DFT results

According to DFT (PBEsol), antiperovskite La<sub>3</sub>AlN (#221) has a unit-cell volume of 126.9 Å³, a number of atoms in the cell of 5 and a volume per atom of 25.39 Å³.

According to DFT-LDA, carbon (C) (#166) has a unit cell volume (hexagonal axes) of 107.9 Å³ and a number of atoms in the cell of 12.

At the r2SCAN+D3 level, KBi<sub>2</sub>CuS<sub>4</sub> (potassium bismuth copper sulfide) (#36) shows a cell volume V (Z = 4) of 769.9 Å³.

At the HSE06 hybrid DFT level, In<sub>2</sub>GaAlP<sub>3</sub>Bi (#8) shows a cell volume V of 408.8 Å³ and a number of atoms in the cell of 16.

According to r2SCAN meta-GGA, CsICl<sub>6</sub> (#166) has a unit cell volume (hexagonal axes) of 789.9 Å³, a number of formula units Z of 3 and a volume per atom of 32.91 Å³.

At the r2SCAN meta-GGA level, CaCu5-type YCu5 (P6/mmm) shows a cell volume V (6 atoms) of 87.24 Å³ and a volume per atom of 14.54 Å³.

According to r2SCAN meta-GGA, Mg<sub>3</sub>Si<sub>4</sub>O<sub>11</sub> (#51) has a volume of the conventional unit cell of 424.4 Å³ and a number of atoms in the cell of 36.

At the DFT (PBE) level, cubic thallium fluorosilicate shows a conventional cell volume of 655.9 Å³ and a number of atoms in the cell of 36.